DFT results

* L10 PtFe (P4/mmm): r2SCAN meta-GGA cell volume (2 atoms) 27.82 Å³, volume per atom 13.91 Å³
* ErTb2CoGe2 (Pnma): DFT (PBE) unit-cell volume 531.8 Å³, number of atoms in the cell 24, volume per atom 22.16 Å³
* PtCo₄ (Pnma): DFT (PBE) unit cell volume 240.0 Å³, number of atoms in the cell 20, volume per atom 12.00 Å³
* half-Heusler SnAuLu: r2SCAN+rVV10 volume of the unit cell 283.9 Å³, number of atoms in the cell 12
* NpIr2Si2 (P4/nmm): r2SCAN meta-GGA (remark: not the ground state) unit cell volume (Z = 2) 167.4 Å³
* Ti4CN2 (I4/mmm): PET-MAD-S 1.6 (machine-learned potential) volume of the unit cell (14 atoms) 153.9 Å³, volume per atom 10.99 Å³
* Nb₂YLaO₈ (P2): DFT (PBEsol) unit cell volume (Z = 1) 153.0 Å³, volume per atom 12.75 Å³
* CSi₂ (P-3m1): PET-OMat-S (machine-learned potential) unit cell volume 91.98 Å³, number of formula units Z 2
* LaSr₂Si₄ (Immm): r2SCAN meta-GGA unit cell volume (14 atoms) 346.6 Å³, volume per atom 24.76 Å³
* Bi2FeO6 (P-3): r2SCAN+U volume of the conventional unit cell (Z = 2) 235.8 Å³
* TlPbCrF6 (P-31c): PBE+U volume of the unit cell (18 atoms) 315.5 Å³, volume per atom 17.53 Å³
* GePb₅C₂ (P3m1): DFT (PBEsol) volume of the unit cell (Z = 1) 201.3 Å³